With PBE, we obtain for La2YAl3O9 (space group Cmmm) a unit cell volume of 325.2 Å³, a number of atoms in the cell of 30 and a volume per atom of 10.84 Å³.
With r²SCAN+rVV10, we obtain for vacancy-ordered double perovskite Rb2PtI6 a volume of the conventional unit cell of 1397 Å³ and a number of atoms in the cell of 36.
Calculations on zirconium chromium nitride (ZrCrN2) (space group P-6m2) with PBEsol yield a unit cell volume of 39.82 Å³, a number of atoms in the cell of 4 and a volume per atom of 9.956 Å³.
Calculations on HfTiGe2 (space group P21/m) with PBE yield a unit cell volume of 140.3 Å³, a number of atoms in the cell of 8 and a volume per atom of 17.54 Å³.
With r2SCAN, we obtain for tungsten boride (WB4) (space group Immm) a unit cell volume (Z = 2) of 85.40 Å³.
Calculations on manganese nickel oxide (MnNiO2) (space group Cmmm) with PBEsol yield a unit cell volume of 150.4 Å³ and a number of atoms in the cell of 16.
Calculations on LiZnSc7Ge4Mo12S42 (space group P3) with r2SCAN yield a volume of the conventional unit cell (67 atoms) of 1414 Å³.
Calculations on CrAsSe4 (space group C2/m) with r²SCAN+rVV10 yield a unit cell volume (12 atoms) of 262.6 Å³.
With r2SCAN, we obtain for silver chromium sulfide (Ag3CrS4) (space group I-42m) a unit cell volume of 348.5 Å³ and a number of formula units Z of 2.
With r²SCAN+rVV10, we obtain for K4IrAgSn9 intermetallic (space group Fmm2) a unit-cell volume (Z = 4) of 2077 Å³.
Calculations on AlB3NP3 (space group Pm) with PBEsol yield a unit cell volume of 93.92 Å³ and a number of atoms in the cell of 8.
With r2SCAN, we obtain for yttrium nickel iridium silicide (YNiIr2Si2) (space group Imma) a unit cell volume (Z = 4) of 363.1 Å³.